Computed values

K<sub>4</sub>TeO<sub>5</sub> [#79], start: HSE06
functional: derived from G₀W₀@HSE06
band gap increase from HSE06 to G0W0: 1.56 eV

LaCrO4Cl [C2/m]
functional: derived from G₀W₀@HSE06
band gap increase from HSE06 to G0W0: 1.52 eV

β-SrCN2 [R-3m], start: HSE06
functional: derived from G₀W₀@HSE06
band gap increase from HSE06 to G0W0: 1.45 eV

BaBiF<sub>6</sub> [#1]
functional: derived from G₀W₀@HSE06
band gap increase from HSE06 to G0W0: 1.94 eV